Task: estimate the hybrid DFT (HSE06) result for W replacing Hf paired with a Hf monovacancy in monoclinic HfO2 (remark: W_Hf–v_Hf(-4) may not be converged; W_Hf–v_Hf can rearrange into a lower defect).
Answer: net spin moment at charge -4 2 μ_B